Crystal	Space group	Case	measured	Method	Remark	Result
In2Al2N3Sb	Cm, No. 8	-	-	PBEsol	-	volume 16.8 Å³/atom
MgZn7S4O4	Cm, No. 8	-	-	r2SCAN	-	mean distance from O to its 4 nearest neighbours 2.009 Å; mean distance from S to its 4 nearest neighbours 2.325 Å
Cu2O	P21/m, No. 11	-	-	r2SCAN	-	nearest neighbours (Cu–O) 1.86 Å
C14H12N2O4Pb	P-1, No. 2	-	-	r²SCAN+rVV10	-	energy above hull 144 meV/atom; cohesive energy 5.17 eV/atom; density 2.47 g/cm³; formation energy with spin-orbit coupling -0.310 eV/atom
YScIn2Te4	P2/m, No. 10	-	-	r²SCAN+rVV10	-	mean Bader basin volume (Y) 16.4 Å³; mean Bader basin volume (Sc) 12.4 Å³; mean Bader basin volume (In) 28.7 Å³; mean Bader basin volume (Te) 41.7 Å³
SrIn2O4	Pnma	holes	-	r²SCAN + SOC	-	Seebeck coefficient at 900 K (doping 1e+18 per cm³) 881 μV/K; Seebeck coefficient at 900 K (doping 1e+19 per cm³) 683 μV/K; Seebeck coefficient at 900 K (doping 1e+20 per cm³) 485 μV/K; Seebeck coefficient at 900 K (doping 1e+21 per cm³) 286 μV/K
WSnS4	Cm, No. 8	-	-	rev-vdW-DF2	-	volume 20.7 Å³/atom
BaVN2	Cmce, No. 64	-	-	r²SCAN + SOC	The undoped crystal's own electrons and holes change the coefficient by 10 μV/K or more up to 10¹⁸ per cm³ at 300 K, up to 10²⁰ at 600 K and up to 10²¹ at 900 K, and the second set's often at heavier doping and lower temperature too. Those values, of which some even have their sign reversed, hang on the gap, and on giving electrons and holes the same relaxation time. r2SCAN usually makes a gap too narrow	undoped Seebeck coefficient (c, 300 K) 76 μV/K; undoped Seebeck coefficient (c, 600 K) 19 μV/K; undoped Seebeck coefficient (c, 900 K) 3 μV/K
stibnite Sb2S3	-	holes	-	PBEsol on HSE06 bands + SOC	-	density of states mass of all valleys at 300 K 0.67 m_e; effective density of states at 300 K 1.4 ×10¹⁹ per cm³; modelled Seebeck coefficient at 1e18 per cm3 at 300 K 390 μV/K; modelled highest power factor at 300 K 2.7 μW/(cm K²); electronic permittivity 11.2; static permittivity 66.5
RbBiP2S6	P21, No. 4	-	-	r²SCAN+rVV10	-	electrons per atom (filled shells, S 3p) 4.6; band centre from the valence band top (filled shells, S 3p) -2.02 eV
Ta5NbC4	C2/m, No. 12	-	-	r2SCAN	-	reflectance (450 nm) 47 %; reflectance (550 nm) 51 %; reflectance (633 nm) 53 %; reflectance (650 nm) 54 %
BaH2Cl4	Fddd, No. 70	-	-	r²SCAN + SOC	-	r2SCAN gap with the coupling 6.10 eV
Hg3SiS2F6	P-3m1	electrons	-	r²SCAN + SOC	-	Seebeck coefficient at 300 K (doping 1e+18 per cm³) -459 μV/K; Seebeck coefficient at 300 K (doping 1e+19 per cm³) -264 μV/K; Seebeck coefficient at 300 K (doping 1e+20 per cm³) -97 μV/K; Seebeck coefficient at 300 K (doping 1e+21 per cm³) -23 μV/K
Sn2O(CN2)	Pccn, No. 56	-	-	r2SCAN	-	rms displacement at 298 K (O, a) 0.150 Å; rms displacement at 298 K (O, b) 0.101 Å; rms displacement at 298 K (O, c) 0.099 Å; rms displacement at 298 K (N, a) 0.151 Å; rms displacement at 298 K (N, b) 0.127 Å; rms displacement at 298 K (N, c) 0.127 Å
Sn2SSe3	C2/m, No. 12	-	-	rVV10	-	lowest optical phonon at the zone centre (negative if imaginary) 37.03 cm⁻¹
Au7In2Bi	Cmmm, No. 65	-	-	r2SCAN	-	interband ε2 (0.5 eV) 92; interband ε2 (0.75 eV) 72; interband ε2 (1 eV) 56; interband ε2 (1.25 eV) 44; interband ε2 (1.5 eV) 29; interband ε2 (2 eV) 18
MgHgS2	Cm, No. 8	-	-	r2SCAN	-	computed least direct gap 1.48 eV; computed band gap with spin-orbit coupling 1.47 eV
PtTe	R-3m, No. 166	-	-	vdW-DF3-opt2	-	magnetic moment 0.00 μB/atom
Cu2HgSnTe3S	Cm, No. 8	-	-	r²SCAN + SOC	The undoped crystal's own electrons and holes change the coefficient by 10 μV/K or more up to 10²⁰ per cm³ at 300 K, up to 10²⁰ at 600 K and up to 10²⁰ at 900 K, and the second set's often at heavier doping and lower temperature too. Those values, of which some even have their sign reversed, hang on the overlap, and on giving electrons and holes the same relaxation time. r2SCAN can close a real gap. HSE06 gives these bands a gap of 0.25 eV	undoped conductivity over relaxation time (third, 300 K) 3.8 ×10¹⁸ per Ω m s; undoped conductivity over relaxation time (third, 600 K) 5.4 ×10¹⁸ per Ω m s; undoped conductivity over relaxation time (third, 900 K) 8.1 ×10¹⁸ per Ω m s
C11H10O3N2S	Cm	-	-	r²SCAN+rVV10	-	field gradient Vzz (S) 15.2 ×10²¹ V/m²; field gradient's asymmetry (S) 0.37; quadrupole coupling size (S) 25.4 MHz; highest NQR line (S) 13.0 MHz
γ′-Fe4N	-	-	formation enthalpy = -10.5 kJ/mol (γ')	r2SCAN	-	formation energy -0.06 eV/atom
Mg3HfIr4	P4/mmm	-	-	r2SCAN	-	resistivity at 300 K 4.3 μΩ cm
AlB2-type BaGa2	P6/mmm	-	-	r²SCAN+rVV10	-	magnetic moment 0.00 μB/atom
Pd4Si3Ge	Pm, No. 6	-	-	SevenNet-0 (machine-learned potential)	doubtful: it relaxed to a cell whose proportions differ from the given one's by over 8%	lowest optical phonon at the zone centre (negative if imaginary) 64.79 cm⁻¹